According to r2SCAN, Hf [Fmm2] has a density of states at the Fermi level of 1.23 per eV per atom.
According to r2SCAN, neutral V_Y in Y2Pt2In3 intermetallic [C2/m] (28 atoms per supercell) has an average outward displacement of the defect's nearest neighbors of -0.030 angstrom and a max. displacement of host atoms of 0.220 angstrom.
At the rev-vdW-DF2 level, a 2D slab of chromium(III) oxychloride [Pmmn] (thickness of 2 layers) shows a cleaving energy of 0.23 J/m².
At the r2SCAN level, LaCrS3 [Pnma] shows a formation energy from the elements of -1.80 eV per atom.